Computed values

Within r²SCAN, BaZnSn3 (I4mm) is found to have a Sn 5p orbital occupancy per atom of 3.1 and a mean energy of the filled tin 5p states measured from the Fermi level of -2.94 eV.

Within r²SCAN, trigonal GdLuCu$_{2}$Ge$_{2}$ (P3m1, trigonal) is found to have a Gd 5d orbital occupancy per atom of 2.2, a mean energy of the filled gadolinium 5d states measured from the Fermi level of -2.87 eV, a Gd 4f orbital occupancy per atom of 7.1, a mean energy of the filled gadolinium 4f states measured from the Fermi level of -5.56 eV, a Lu 5d orbital occupancy per atom of 2.2 and a mean energy of the filled lutetium 5d states measured from the Fermi level of -3.34 eV.

Within r²SCAN, monoclinic Ca$_{2}$Zn$_{2}$In (C2/m, monoclinic) is found to have a Zn 3d orbital occupancy per atom of 10, a mean energy of the filled zinc 3d states measured from the Fermi level of -7.34 eV, an In 5s orbital occupancy per atom of 1.6, a mean energy of the filled indium 5s states measured from the Fermi level of -5.45 eV, an In 5p orbital occupancy per atom of 3.4 and a mean energy of the filled indium 5p states measured from the Fermi level of -2.04 eV.

Within r²SCAN, Ge2ON2 (Cmc21) is found to have a N 2p orbital occupancy per atom of 4.4 and a N 2p-band center vs. VBM (occupied states) of -3.01 eV.

monoclinic Ti$_{5}$Zn$_{2}$Ga$_{5}$ (C2/m, monoclinic) was studied in r²SCAN, where its Ga 4p orbital occupancy per atom equals 2.7 and its mean energy of the filled gallium 4p states measured from the Fermi level equals -3.15 eV.

Within r2SCAN+U, orthorhombic Gd$_{3}$MoO$_{7}$ (Pnma, orthorhombic) is found to have an O 2p orbital occupancy per atom of 4.9 and an O 2p-band center vs. VBM (occupied states) of -3.24 eV.

MoFe2 (Fd-3m) was studied in r²SCAN, where its Mo 4d orbital occupancy per atom equals 5.4, its mean energy of the filled molybdenum 4d states measured from the Fermi level equals -2.36 eV, its Fe 3d orbital occupancy per atom equals 6.7 and its mean energy of the filled iron 3d states measured from the Fermi level equals -2.77 eV.

Within r2SCAN+rVV10, trigonal InGaHfCl$_{6}$ (P312, trigonal) is found to have a Hf 5d orbital occupancy per atom of 2.4, a Cl 3p orbital occupancy per atom of 5.4 and a Cl 3p-band center vs. VBM (occupied states) of -2.91 eV.